DFT results

| Crystal | Symmetry | Theory | Result | measured |
|---|---|---|---|---|
| CrVO4-type GaPO4 | Cmcm | PET-OMAD-S (machine-learned potential) | lowest zone-center optical phonon frequency (negative if imaginary) 110.5 cm^-1; mean linear expansion coefficient α at room temperature 9.634 ×10⁻⁶ K⁻¹; Grüneisen parameter at room temperature 1.126; isobaric heat capacity at room temperature 99.18 J/(mol K); 298.15 K entropy 88.14 J/(mol K) | GaPO4 (P3121): standard entropy = 105 J/(mol K) (298 K); GaPO4 (alpha-quartz type, P3121): heat capacity = 92.4 J/(mol K) (single crystal, 298 K); GaPO4 (high-cristobalite, F-43m): linear thermal expansion coefficient = 7.17 10⁻⁶/K (powder, above the low-high cristobalite transition, high-temperature XRD) |
| PdCoO2 delafossite | - | PET-OMAD-S (machine-learned potential) | lowest zone-center optical phonon frequency (negative if imaginary) 153.4 cm^-1; mean linear expansion coefficient α at room temperature 5.851 ×10⁻⁶ K⁻¹; linear thermal expansivity normal to the c-axis at room temperature 6.595 ×10⁻⁶ K⁻¹; linear thermal expansion coefficient parallel to the c axis at room temperature 4.362 ×10⁻⁶ K⁻¹; Grüneisen parameter at room temperature 1.290; isobaric heat capacity at room temperature 71.68 J/(mol K) | - |